formula; symmetry; case; theory; result
Sr2AlO3H; No. 107; -; HSE12s; theoretical energy band gap 5.49 eV
La2Pd6Sb3; No. 189; -; r2SCAN meta-GGA; (ρλ)_max (worst transport axis) 36.0 ×10⁻¹⁶ Ω m²
SrYAl3Ga; R3m; -; r2SCAN meta-GGA; heat of formation -0.43 eV atom⁻¹
Ba4MgSi2N6; No. 70; at T = 600 K; r2SCAN meta-GGA; "phonon thermal conductivity along the a axis 3.1 W/m-K; LTC along the b-axis 0.82 W/m-K; LTC along the c-axis 1.2 W/m-K"